Calculated properties

- In$_2$Ga$_3$P$_3$TeSe$_2$ [Pmm2]: r²SCAN unit cell volume 278.4 Å³, number of formula units Z 1
- BaAs$_3$ [C2/m]: r²SCAN unit cell volume 454.8 Å³, number of atoms in the cell 16
- RuO2 [Pa-3]: GGA-PBEsol unit cell volume (Z = 4) 111.7 Å³
- MgP$_2$ [P4$_1$2$_1$2]: r²SCAN unit cell volume (24 atoms) 553.7 Å³
- bismuth sulfide [R-3m]: rev-vdW-DF2 unit cell volume (hexagonal axes) 391.1 Å³, number of formula units Z 3
- YRh$_2$Ga [R-3m]: r²SCAN unit cell volume (hexagonal axes, Z = 9) 618.8 Å³
- Mn6Fe7 [I4/mmm]: r²SCAN unit cell volume (26 atoms) 329.2 Å³
- Ba$_2$Au$_3$Sb$_3$O$_8$ [R32]: GGA-PBE unit cell volume (hexagonal axes, Z = 3) 799.4 Å³, volume per atom 16.65 Å³
- KHBr$_2$ [I4/mcm]: GGA-PBEsol unit cell volume (Z = 4) 433.7 Å³
- Zr$_4$VN$_5$ [R-3m]: GGA-PBEsol unit cell volume (hexagonal axes, 30 atoms) 334.1 Å³
- NbWMo2 [Fm-3m]: rSCAN unit cell volume (16 atoms) 258.1 Å³
- KMn$_3$AsS$_2$ [Immm]: r²SCAN unit cell volume 685.2 Å³, number of atoms in the cell 28
- ReTi2Se2Te4 [P3m1, trigonal]: r2SCAN+rVV10 unit cell volume 231.6 Å³, number of atoms in the cell 9
- Bi2O2(SO4) [P21/c]: HSE unit cell volume (36 atoms) 577.8 Å³
- Hf$_9$Fe$_8$Ni$_3$ [I4/m]: GGA-PBE unit cell volume 602.4 Å³, number of atoms in the cell 40
- FrRbK2Br4 [P2/m]: PET-MAD-S 1.6 (machine-learned potential) unit cell volume (8 atoms) 334.0 Å³
- Mg4LaIr2 [P42/mnm]: GGA-PBEsol unit cell volume (Z = 2) 281.0 Å³
- Ti$_2$SiC MAX phase: r2SCAN+SOC unit cell volume 102.9 Å³, number of atoms in the cell 8, volume per atom 12.86 Å³
- Cd$_3$Zn$_3$S$_5$Te [P3m1]: r²SCAN unit cell volume (Z = 1) 285.2 Å³
- LiScAuTl [F-43m]: MS2 unit cell volume 290.2 Å³, number of formula units Z 4
- α-lithium zinc phosphate: r2SCAN+D4 unit cell volume (Z = 32) 2634 Å³, volume per atom 11.76 Å³
- Li12As2BiP [Imm2]: r²SCAN unit cell volume (Z = 2) 534.2 Å³
- Ni16Sn15MoO48 [P1]: r2SCAN+U unit cell volume 891.2 Å³, number of formula units Z 1, volume per atom 11.14 Å³
- TiSTe [Aem2]: r2SCAN+rVV10 unit cell volume (Z = 4) 290.3 Å³, volume per atom 24.19 Å³